With HSE06 + SOC, we obtain for BiI3 [P-31m] an undoped electrical conductivity over relaxation time along the a axis at 900 K of 0.00056 ×10¹⁸ per Ω m s and a conductivity-to-relaxation-time ratio (undoped, c direction, 900 K) of 0.00031 ×10¹⁸ per Ω m s.
With LDA, we obtain for Ge$_{4}$S$_{2}$SeTe [R3m, No. 160] (remark: doubtful: it includes the strain energy of another functional's geometry) a ΔH$_{f}$ of -0.24 eV/atom.
With r²SCAN, we obtain for Ni$_\text{i}$ diffusion in θ-Al$_{2}$O$_{3}$ (+2 charge state, unpaired electrons: 2) a migration barrier height along [0 1 0] of 0.58 eV, a (2 0 $\bar{1}$) in-plane migration barrier (upper bound) of 1.15 eV and a three-dimensional diffusion barrier (upper limit) of 1.39 eV.
Calculations on nitrogen replacing sulfur in AlGaSrS$_{4}$ [P4/nbm, No. 125] with r2SCAN with HSE06 band edges (remark: further charges may be stable) yield a number of unpaired electrons in the +2 charge state of 1, a number of unpaired electrons in the 0 charge state of 1 and a number of unpaired electrons in the -1 charge state of 0.00.
With r²SCAN, we obtain for orthorhombic Nb$_{2}$BaO$_{6}$ [C222$_{1}$, No. 20] a NLO coefficient d$_{powder}$ of 0.76 pm/V, a largest nonlinear optical coefficient d with fundamental and second harmonic polarised in the same direction of 1.04 pm/V and a Miller's ratio of 0.013 pm/V.
Calculations on PuCaCl$_{6}$ [R$\bar{3}$, No. 148] with r2SCAN+rVV10 yield a Pu–Cl nearest-neighbor distance of 2.60 Å and a Ca–Cl nearest-neighbor distance of 2.73 Å.
Calculations on Cs2RbNpBr6 [P21/c] with r2SCAN+rVV10 yield a local magnetic moment on Np of 3.76 μ_B.
Calculations on TaRb$_{2}$SeCl$_{5}$ [I4mm, No. 107] with r2SCAN+rVV10 yield a principal component of the electric field gradient at the rubidium site of 1.39 ×10²¹ V/m², a η of the EFG at Rb of 0.12, an absolute value of eQV_zz/h at the rubidium nucleus of 4.50 MHz, a maximum rubidium nuclear quadrupole resonance (NQR) frequency of 2.26 MHz, a principal component of the electric field gradient at the tantalum site of -15.2 ×10²¹ V/m² and a η of the EFG at Ta of 0.00.
With r2SCAN with HSE06 band edges, we obtain for Sb on Sn's site in Tb3CuSnS7 [P63] (in the growth that favours it most) a ΔH$_{f}$ (E$_{F}$ = E$_{VBM}$ + E$_{g}$/2) of 1.02 eV.
Calculations on D8₈ Mn$_{5}$Si$_{3}$ with RPBE yield an a-axis lattice constant of 6.966 Å and a c-axis length of 4.842 Å. Experimentally, it has a = 6.912, c = 4.812 Å.
With r2SCAN+rVV10, we obtain for AuAgH$_{2}$F$_{8}$ [C2/m, No. 12] an energy above the ground-state hull of 53 meV per atom, a cohesive energy of the solid of 2.87 eV/atom, a crystallographic density D$_{x}$ of 5.17 g/cc and a SOC-corrected formation energy of -1.332 eV/atom.
Calculations on GeVO$_{5}$P [P$\bar{1}$, No. 2] with HSE06 yield a theoretical minimum direct band gap of 3.03 eV, a crystallographic density D$_{x}$ of 3.84 g/cc and a formation energy with respect to competing phases of 35 meV per atom.
Calculations on SiO$_{2}$-MgO-GeO$_{2}$ glass (molar ratio 78:14:8) with r2SCAN with HSE06's shift (remark: a learned potential made the glass) yield a theoretical Tauc band gap of 5.795 eV and an index of refraction at 633 nm of 1.510.
With HSE06+D3, we obtain for VS2H [R3m] (+3% uniaxial strain along [1-100]) (remark: doubtful) an electron effective mass of 0.97 m_0.
Calculations on the (010) surface of Tb2Ni2In [Cmmm] (ending in half a plane of In over Tb) with r²SCAN yield a scalar surface stress ½ Tr f (positive if tensile) of 0.3 N/m.
With r²SCAN, we obtain for GaFe$_{3}$N [R$\bar{3}$m, No. 166] a principal component of the electric field gradient at the iron site of 3.86 ×10²¹ V/m², a η of the EFG at Fe of 0.94, a principal component of the electric field gradient at the gallium site of 1.08 ×10²¹ V/m², a η of the EFG at Ga of 0.00, an absolute value of eQV_zz/h at the gallium nucleus of 4.47 MHz and a maximum gallium nuclear quadrupole resonance (NQR) frequency of 2.23 MHz.
With HSE06, we obtain for CaCl2-type CaBr$_{2}$ [Pnnm, No. 58] a theoretical minimum direct band gap of 5.93 eV and a theoretical band gap with SOC of 5.77 eV.
With GGA-PBEsol, we obtain for Cu$_{3}$Sc$_{2}$YO$_{6}$ [C2/m, No. 12] (remark: doubtful: it relaxed to a cell whose proportions differ from the given one's by over 8%) a mean high-frequency relative permittivity of 5.750 and a directionally averaged long-wavelength refractive index of 2.398.
With r²SCAN, we obtain for Hf2InB [P63/mmc] a L* value of 71, a color coordinate a* of 0.00, a b* value of 4 and a chroma C* of 4.
Calculations on NbSe2ICl [P-1] with r2SCAN+rVV10 yield a hole eff. mass (17° from [1$\bar{1}$1]) of 2.2 m_0, a hole eff. mass (5° from [1$\bar{1}$$\bar{1}$]) of 2.6 m_0 and a hole eff. mass (4° from [11$\bar{1}$]) of 6.2 m_0.
With r²SCAN, we obtain for Al$_{4}$PdEuSi$_{2}$ [P4/mmm, No. 123] an Im ε$_{inter}$ at ħω = 0.5 eV of 44, an Im ε$_{inter}$ at ħω = 0.75 eV of 29, an Im ε$_{inter}$ at ħω = 1 eV of 22, an Im ε$_{inter}$ at ħω = 1.25 eV of 22, an Im ε$_{inter}$ at ħω = 1.5 eV of 23 and an Im ε$_{inter}$ at ħω = 2 eV of 21.
With r2SCAN+rVV10, we obtain for CdSb$_{2}$O$_{6}$ [P$\bar{3}$1m, No. 162] a magnetic moment of 0.00 μ_B/atom.
With r²SCAN, we obtain for Y3Zn9Ge2 [Immm] a DOS(E$_{F}$) of 0.29 per eV per atom.
Calculations on Mg2CdSe2Te [Cmc21] with PBE0 yield a theoretical lowest direct bandgap of 3.435 eV.